DFT results

## As1 Nb1 P2 Ta2 (Amm2)
PBEsol results
lowest ω_opt(Γ) (< 0 if imaginary): 133.3 cm⁻¹

## Ti2RuZn (P4/mmm)
rev-vdW-DF2 results
lowest ω_opt(Γ) (< 0 if imaginary): 150.5 cm⁻¹